HSE06 gives ULi₃N₃ (space group Pm3̄m) (elements: metals) a formation energy E_f of the most favorable swap defect between two different elements of 6.03 eV. r2SCAN with HSE06 band edges predicts that a S vacancy in Cu₂AgPS₄ (space group Pmn2₁) (4b site (0.22, 0.66, 0.63), under growth conditions most favorable to the defect) (remark: further charges may be stable) has a defect formation energy at the valence band maximum (q = 0) of 1.12 eV. r2SCAN+rVV10 predicts that BiSAt (space group P2₁/m) has a distance to the convex hull of 25 meV per atom, a D_calc of 6.90 g/cm3 and a heat of formation with spin-orbit effects included of -0.260 eV atom⁻¹. r²SCAN predicts that triclinic WO3 (space group P-1) (at 600 K) has a lattice thermal conductivity along the a axis within a single 100 nm grain of 4.5 W/m·K, a b-axis κph within one 100 nm crystallite of 3.5 W/m·K and an intragrain lattice thermal conductivity along c for a grain size of 100 nm of 2.9 W/m·K. r²SCAN predicts that AuNb₂Ta (space group Ama2) has a formation energy of -0.1 eV atom⁻¹. GGA-PBEsol predicts that a (1 0 0)-oriented Sn₂Rh₂Sr surface (space group P4/nmm) (6.8 Å thick layer) has a work function Φ of 3.8 eV. r²SCAN predicts that Zn₂Pt₂LaSr (space group P3̄m1) has a mean net atomic charge of Sr from Bader analysis of 1.40 e, a mean net atomic charge of La from Bader analysis of 1.60 e, a mean net atomic charge of Pt from Bader analysis of -1.51 e and a mean net atomic charge of Zn from Bader analysis of 0.00 e. B3LYP predicts that LiCrGe2O6 (space group P21/c) has a formation energy of -2.0 eV atom⁻¹. r²SCAN predicts that Pt₂LaLiGe₂ (space group P3̄m1) has a nearest-neighbour Pt–Ge distance of 2.52 Å, a nearest-neighbour Li–Pt distance of 2.67 Å and a nearest-neighbour La–Ge distance of 3.16 Å. r2SCAN+rVV10 predicts that a film of cubic CoSi(110) on monoclinic Lu₂WO₆(001) has a shortest interatomic distance across the interface of 1.66 Å and a dipole potential step across the interface of 1.11 eV. r2SCAN+rVV10 gives Au₃K₂RbAs₂ (space group R3̄m) a n(Rb 4p) per atom summed over filled states of 6.0, a Rb 4p-band center vs. VBM (occupied states) of -11.99 eV, a n(K 3p) per atom summed over filled states of 6.0, a K 3p-band center vs. VBM (occupied states) of -14.50 eV, a n(Au 5d) per atom summed over filled states of 9.7 and an Au 5d-band center vs. VBM (occupied states) of -3.80 eV. r²SCAN predicts that Al₂Ga₂Sr (space group I4/mmm) has a D_calc of 4.29 g/cm3. r²SCAN predicts that Tc₂H (space group P3̄m1) has an electronic DOS at the Fermi energy of 0.52 per eV per atom. r²SCAN predicts that Ti2Rh2AsP (space group P-4m2) has a lowest q = 0 optical phonon frequency ν_opt (minus sign if imaginary) of 145.3 cm⁻¹. r²SCAN predicts that CuSr₂Si₂O₇ (space group P4̄2₁m) has a one-dimensional r.m.s. amplitude of vibration of strontium atoms at 298 K of 0.097 Å, a one-dimensional r.m.s. amplitude of vibration of copper atoms at 298 K of 0.110 Å, a one-dimensional r.m.s. amplitude of vibration of silicon atoms at 298 K of 0.079 Å and a one-dimensional r.m.s. amplitude of vibration of oxygen atoms at 298 K of 0.125 Å. r2SCAN with HSE06 band edges predicts that the CrB/GaN(101̄0) contact (remark: this method failed its lab check) has an electron injection barrier of 0.45 eV and a hole injection barrier of 2.70 eV. GW (G0W0 from r2SCAN) gives NaBa4Bi3O12 (space group Im-3m) a quasiparticle renormalization factor Z at the VBM of 0.72, a CBM quasiparticle weight Z of 0.78 and a calculated electronic band gap Eg with SOC included of 2.38 eV. r²SCAN predicts that IrNiLa₃ (space group C2/m) has an electronic DOS at the Fermi energy of 0.73 per eV per atom. r²SCAN gives AgGeNbO₅ (space group C2/c) a nearest-neighbour Ge–O distance of 1.75 Å, a nearest-neighbour Nb–O distance of 1.95 Å and a nearest-neighbour Ag–O distance of 2.40 Å. r²SCAN gives Ga in place of Ge or Si at the interface of Si0.5Ge0.5 on Si(001) (1.69×10¹⁴ per cm²) (remark: the alloy is an ordered stand-in) an interface segregation energy E_seg with respect to bulk Si of -0.28 eV, a segregation energy from bulk Si₀.₅Ge₀.₅ of 0.06 eV and a partition energy ΔE_part (Si₀.₅Ge₀.₅ − Si) of -0.34 eV. r2SCAN+rVV10 gives Y₆As₃TeSe₂ (space group C2/m) an Im ε_inter at ħω = 3 eV of 6.8 and an Im ε_inter at ħω = 5 eV of 9.1. r²SCAN predicts that Ti₃BC (space group Cmcm) has a shear modulus of elasticity of 131 GPa and a Young's modulus of 321 GPa. r²SCAN predicts that Sc2In2AlN5 (space group R-3m) (at 4.5 GPa) has a calculated Eg (direct) of 2.402 eV. DD-r2SCANH gives SnPS₃ (space group R3̄) (uniaxial strain ∥ [112̄0]: -1%) a calculated Eg (direct) of 2.671 eV. r²SCAN predicts that Ba4Bi3MgO12 (space group Im-3m) has an electronic density of states N(EF) with SO coupling of 0.08 per eV per atom. r2SCAN with HSE06 band edges gives N on Al's site in CuAu-ordered GaAlN2 (space group P-4m2) a spectral width of the emission at T = 300 K (h⁺ capture, initial q = 0) of 0.65 eV. r²SCAN gives a (0 0 1)-oriented Ru₂O₅ surface (space group C2/c) (O-terminated, with O beneath) a work function Φ of 6.5 eV. r²SCAN predicts that Sc₆Si₂BiSe₃ (space group C2/m) has a n(Bi 6p) per atom summed over filled states of 3.9, an occupied Bi 6p band center relative to the Fermi level of -2.71 eV, a n(Se 4p) per atom summed over filled states of 4.8 and an occupied Se 4p band center relative to the Fermi level of -4.51 eV. r²SCAN gives Y2Pt3CuSi4 (space group P-4m2) a ρλ product along the least favorable axis of 19.8 ×10⁻¹⁶ Ω m². r²SCAN predicts that GaZn₂PtBa (space group Imm2) has a n(Ba 5p) per atom summed over filled states of 6.0, an occupied Ba 5p band center relative to the Fermi level of -13.40 eV, a n(Pt 5d) per atom summed over filled states of 9.3, an occupied Pt 5d band center relative to the Fermi level of -3.15 eV, a n(Zn 3d) per atom summed over filled states of 10 and an occupied Zn 3d band center relative to the Fermi level of -7.41 eV. HSE06 gives Ba₂TeO₅ (space group C2/c) a calculated minimum direct band gap of 4.34 eV, a calculated electronic band gap Eg with SOC included of 4.34 eV and a calculated lowest direct bandgap including spin-orbit interaction of 4.34 eV. r2SCAN+rVV10 with HSE06 band edges predicts that a Cu antisite on the Bi site in CuBiO₂ (space group P2₁/m) (remark: further charges may be stable) has a (-/2-) defect level above the top of the valence band of 1.73 eV and a (-/2-) defect level below the bottom of the conduction band of 0.10 eV.